Calculated properties

We ran r2SCAN with spin–orbit coupling on hole carriers in trigonal MgCa2BaSi2O8 (P-3m1) and found that its highest power factor over relaxation time (300 K) is 13 ×10¹⁰ W/(m K² s), its highest power factor over relaxation time (600 K) is 26 ×10¹⁰ W/(m K² s) and its highest power factor over relaxation time (900 K) is 33 ×10¹⁰ W/(m K² s).
When tetragonal SnLa4Sb2 (I-42d) is calculated with r2SCAN+rVV10, the unscreened plasma energy of free electrons is 1.87 eV, the lowest plasmon is 13.13 eV, the sunlight absorbed by an opaque piece is 57 %, the daylight through a 10 nm film is 39 %, the width of hyperbolic range is 0.00 eV and the mean interband ε2 from 800 to 2500 nm is 16.
We ran PET-OMAD-S+D3(BJ) (machine-learned potential) on tetragonal In3AgSb2Te2 (P-4m2) ((001) in-plane biaxial strain of +3%) and found that its lowest optical phonon at the zone centre (negative if imaginary) is 28.38 cm⁻¹.
When orthorhombic SnGaBa2S5 (Cmc21) is calculated with r2SCAN+rVV10, the band centre from the Fermi level (filled shells, Sn 5s) is -6.70 eV, the electrons per atom (filled shells, Sn 5p) is 1.8, the electrons per atom (filled shells, S 3p) is 4.9 and the band centre from the Fermi level (filled shells, S 3p) is -3.11 eV.
We ran r2SCAN+rVV10 on amorphous Ge–Te–S (27 at.% Ge, 23 at.% Te and 50 at.% S) (remark: a learned potential made the glass) and found that its electronic dielectric constant is 5.79 and its static dielectric constant is 8.31.
When Pm(0001) (P63/mmc) on top of LaLuO3(111) (Pnma) is calculated with r2SCAN+rVV10 with HSE06 band edges (remark: this method failed a lab check: a barrier's change between two metals on one substrate; 4f levels left out), the electron barrier is 2.09 eV and the hole barrier is 4.47 eV.
We ran r2SCAN meta-GGA on rhombohedral Zn8NiSc3 (R3m) and found that its resistivity times mean free path along worst axis is 19.6 ×10⁻¹⁶ Ω m².
When triclinic Pt6Pd2Ni3 (P-1) is calculated with r2SCAN meta-GGA, the field gradient Vzz (Pd) is 1.50 ×10²¹ V/m², the quadrupole coupling size (Pd) is 23.9 MHz and the highest NQR line (Pd) is 6.98 MHz.
We ran PBEsol+DMFT on trigonal Fe2TaP2 (P-3m1) and found that its largest lasting moment of a d shell in the paramagnet is 0.294 μB, its largest instantaneous moment of a d shell is 1.675 μB and its mass enhancement of the quasiparticles is 1.300.
We ran HSE06 hybrid DFT on the (11-20) surface of Ag4Cu3Al (R3m) (7.0 Å film) and found that its density of states within about 0.2 eV of the Fermi level is 0.231 states/eV per atom.
When monoclinic Ga2In3Cu3P2S6 (Cm) is calculated with a photovoltaic cell's simulation (drift-diffusion, with HSE06's gap and AMSET on r2SCAN's bands), the cell efficiency under the laser at 638 nm is 48.1 %, the fill factor under the laser at 638 nm is 84 %, the short-circuit current per watt under the laser at 638 nm is 486 mA/W and the open-circuit voltage under the laser at 638 nm is 1.18 V.
We ran AMSET without the carriers' screening of phonons (r2SCAN's bands fitted to HSE06's, with spin-orbit coupling) on trigonal Zn2BaAs2 (P-3m1) (temperature: 600, bands: hse06, carriers: electrons, doping: 19) and found that its Seebeck coefficient with 10¹⁹ electrons per cm³ at 600 K by AMSET is -307 μV/K, its peak power factor with electrons at 600 K by AMSET is 33.2 μW/(cm K²), its peak power factor with electrons at 600 K by AMSET along the best axis is 48.3 μW/(cm K²), its ratio of the best axis's peak power factor with electrons at 600 K by AMSET to the worst axis's at that doping is 16.0 and its peak figure of merit with electrons at 600 K for an assumed lattice is 0.72.
We ran SevenNet-0 (machine-learned potential) on Cu3CdO4 (R-3m) (remark: without LO-TO splitting) and found that its highest zone-center phonon is 362 cm-1.
We ran PET-OMat-S (machine-learned potential) on cubic PtPdTi6 (Pm-3) ((110) in-plane biaxial strain of +1.5%) and found that its lowest optical phonon at the zone centre (negative if imaginary) is 116.9 cm⁻¹.
When orthorhombic Sn2CuMn2 (Pmma) is calculated with r2SCAN meta-GGA, the states at the Fermi level per eV per atom of its element (Mn 3d) is 0.56, the states at the Fermi level per eV per atom of its element (Cu 3d) is 0.080, the states at the Fermi level per eV per atom of its element (Sn 5s) is 0.036 and the states at the Fermi level per eV per atom of its element (Sn 5p) is 0.28.
When Sr2Mg3Ga2 (C2/m) is calculated with r2SCAN meta-GGA, the absorption of a small sphere in water (400 to 700 nm) is 22 μm²/μm³ and the absorption of a small sphere in water (700 to 1350 nm) is 4.9 μm²/μm³.
When tetragonal rutile vanadium dioxide (+2% uniaxial deformation along [110]) is calculated with r2SCAN meta-GGA, the density of states within about 0.2 eV of the Fermi level is 0.461 states/eV per atom, the spin polarisation near the Fermi level is 100 %, the largest spin moment on one atom is 0.991 μB, the energy relative to the unstrained cell is 5.460 meV/atom and the uniaxial stress, positive in tension is 8.734 GPa.
We ran r2SCAN meta-GGA on Li2ZnSiO4 (P21/c) and found that its volume is 10.4 Å³/atom.
When electrons in Li3PrBi2 (P-3m1) is calculated with HSE06 hybrid DFT, the Seebeck coefficient at 300 K (doping 1e+18 per cm³) is -14 μV/K, the Seebeck coefficient at 300 K (doping 1e+19 per cm³) is -52 μV/K, the Seebeck coefficient at 300 K (doping 1e+20 per cm³) is -97 μV/K and the Seebeck coefficient at 300 K (doping 1e+21 per cm³) is -44 μV/K.
When monoclinic CuAg2RbTe2 (C2/m) is calculated with HSE06 hybrid DFT, the computed band gap is 1.12 eV.
We ran r2SCAN meta-GGA on the (112) surface of LaRhAs (I41md) (ending in Rh over La and, on the other side, ending in As over La) and found that its mean surface energy is 0.99 J/m² and its mean tensile surface stress averaged over directions is 1.0 N/m.
We ran HSE06 hybrid DFT on monoclinic PtPd3Si8 (C2/m) and found that its energy of mixing from PtSi2 and PdSi2 in the Pnnm structure is 1.488 meV/atom.
When rhombohedral VZr3F15 (R-3c) is calculated with r2SCAN+U, the electrons per atom (filled shells, Zr 4d) is 1.4, the band centre from the valence band top (filled shells, Zr 4d) is -6.32 eV, the electrons per atom (filled shells, V 3d) is 2.9, the band centre from the valence band top (filled shells, V 3d) is -2.11 eV, the electrons per atom (filled shells, F 2p) is 5.6 and the band centre from the valence band top (filled shells, F 2p) is -4.74 eV.
We ran r2SCAN meta-GGA on rhombohedral Pd9Mg2Y (R-3m) and found that its reflectance (450 nm) is 56 %, its reflectance (550 nm) is 60 %, its reflectance (633 nm) is 64 % and its reflectance (650 nm) is 64 %.